First-principles data

We ran DFT-PBEsol on YLuCu2Te4 [P2/m] and found that its min. optical phonon freq. at Γ (imag. as negative) is 44.04 1/cm.
When CdCu2Zn2Se5 [R3m] is calculated with DFT-PBEsol, the min. optical phonon freq. at Γ (imag. as negative) is 26.98 1/cm.
When Pt3Au2Ga2 [R-3m] is calculated with DFT-r2SCAN, the min. optical phonon freq. at Γ (imag. as negative) is 60.16 1/cm.
When UNi5 [F-43m] (+4.5% biaxial strain in the (111) plane) is calculated with BEEF-vdW, the min. optical phonon freq. at Γ (imag. as negative) is 67.58 1/cm.
We ran r²SCAN+D3(BJ) on HfSn2GeO8 [Cmm2] and found that its min. optical phonon freq. at Γ (imag. as negative) is 97.42 1/cm, its average electronic part of the relative permittivity is 4.173 and its n_∞ (orientational average) is 2.043.
When La3Y2LuSb3P3 [Cm] is calculated with DFT-PBEsol, the min. optical phonon freq. at Γ (imag. as negative) is 75.96 1/cm.
When ordered Hg0.5Zn0.5Se [P63mc] is calculated with DFT-PBEsol, the min. optical phonon freq. at Γ (imag. as negative) is 22.52 1/cm, the mean κ_lat (T = 300 K) is 1.708 W m-1 K-1, the basal-plane (⊥ c) lattice thermal conductivity at T = 300 K is 1.949 W m-1 K-1 and the isotopically pure lattice thermal conductivity κ_pure at 300 K, averaged over x, y and z is 1.725 W m-1 K-1.
When Na2BeGeSe3S [P1] (-1.5% biaxial strain in the (001) plane) is calculated with DFT-PBEsol, the min. optical phonon freq. at Γ (imag. as negative) is 61.38 1/cm, the average electronic part of the relative permittivity is 5.854 and the n_∞ (orientational average) is 2.420.